Ho2Pt (Pnma, No. 62)
functional: DFT-r2SCAN
current spin polarization (I_maj − I_min)/(I_maj + I_min): 0.00 %
smallest principal plasma frequency: 1.91 eV
maximum plasma frequency over all directions: 3.18 eV
product of bulk resistivity and electron mean free path: 20.7 10⁻¹⁶ Ω m²
best-axis resistivity scaling figure of merit ρ_0 × λ: 14.1 10⁻¹⁶ Ω m²
resistivity–mean free path product along the least favorable axis: 34.9 10⁻¹⁶ Ω m²